Calculated properties

According to r²SCAN+rVV10, GdS3Tl3 (P21/m, monoclinic) has a largest spin moment within a sphere of 6.96 μB.
At the HSE06 level, kesterite-type Cu2SiTe4Zn shows a calculated least direct gap of 1.48 eV. When Cu2SiTe4Zn (stannite, I-42m) is measured, the band gap is 1.47 eV (300 K, direct).
According to r2SCAN, TiMo7 (R-3m) has a states at the Fermi level per eV per atom of its element (Ti 3d) of 0.46 and a states at the Fermi level per eV per atom of its element (Mo 4d) of 0.39.
According to r²SCAN+rVV10, a-Si27.6Mg12.4O45N15 (remark: a learned potential made the glass) has a density of 2.76 g/cm³.
According to r2SCAN, ScTiZr14 (Amm2, orthorhombic) has a states at the Fermi level of 1.18 per eV per atom.
According to r²SCAN+U, Li4MgNi3O8 (P2/c, monoclinic) has an energy above hull of 16 meV/atom and a density of 4.43 g/cm³.
According to r2SCAN, a (110)-oriented film of Fe2PdTi3 (~8 Å thick, indexed on the ordered crystal's axes, outermost Fe replaced by Co) has a work function of 4.2 eV.
According to r2SCAN, BSi3Tb5 (P63/mcm, hexagonal) has a colour CIELAB (L*) of 73, a colour CIELAB (a*) of 0.00, a colour CIELAB (b*) of 1 and a colour CIELAB (C*) of 1.